Calculated properties

Calculations on monoclinic molybdenum(IV) telluride (MoTe2) (at 0.5 GPa) with PBEsol+DMFT yield a Sommerfeld constant of 3.123 mJ/(mol K²).

Calculations on tetragonal TiVZn4 (P4/mmm) with PBEsol+DMFT yield a Sommerfeld constant of 11.970 mJ/(mol K²).

Calculations on La4Ru4Si3Ge (I4mm) with PBEsol+DMFT yield a Sommerfeld constant of 22.62 mJ/(mol K²).

With PBEsol+DMFT, we obtain for tetragonal RuCo2Ga4 (I4/mmm) a Sommerfeld constant of 15.799 mJ/(mol K²).

With PBEsol+DMFT, we obtain for tetragonal Pd8Al (I4/mmm) a Sommerfeld constant of 23.715 mJ/(mol K²).

With PBEsol+DMFT, we obtain for a (101) film of Zr2TiZn3 (about 12 Å thick ({310} on the underlying cubic axes)) a Sommerfeld constant of 16.380 mJ/(mol K²).

With PBEsol+DMFT, we obtain for a sheet of PdV2Te6 (C2/m) (2 layers) a Sommerfeld constant of 62.766 mJ/(mol K²).

With PBEsol+DMFT, we obtain for cubic BaSrCaRuO6 (F-43m) (remark: not the ground state) a Sommerfeld constant of 53.96 mJ/(mol K²).

In the lab, TiB (Pnma) shows a Sommerfeld coefficient of 2.96 mJ/(mol K²). Calculations on Bf-titanium monoboride (TiB) with PBEsol+DMFT yield a Sommerfeld constant of 2.694 mJ/(mol K²).

Calculations on orthorhombic YRh2B2 (Fddd) with PBEsol+DMFT yield a Sommerfeld constant of 5.085 mJ/(mol K²).

With PBEsol+DMFT, we obtain for BaTiRuO6 (P-31m) (at 1.5 GPa) a Sommerfeld constant of 10.728 mJ/(mol K²).

Calculations on the tetragonal Ni4Zn (101) surface (I4/m) (8.9 Å film) with PBEsol+DMFT yield a Sommerfeld constant of 63.05 mJ/(mol K²).

With PBEsol+DMFT, we obtain for cubic trititanium aluminide (Ti3Al) (Pm-3n) (on the lattice of V3Al) a Sommerfeld constant of 14.776 mJ/(mol K²).

With PBEsol+DMFT, we obtain for rhombohedral Ti2GaN (R-3m) a Sommerfeld constant of 5.160 mJ/(mol K²).

With PBEsol+DMFT, we obtain for NbIrAl2 (P4/mmm) a Sommerfeld constant of 2.768 mJ/(mol K²).

With PBEsol+DMFT, we obtain for a (100) film of CaFe2SiP (about 8 Å thick, with Y for the outermost Ca) (remark: doubtful: the cells may differ in a second way, such as a distortion that only some of them made, so their differences needn't come from the stated change) a Sommerfeld constant of 22.815 mJ/(mol K²).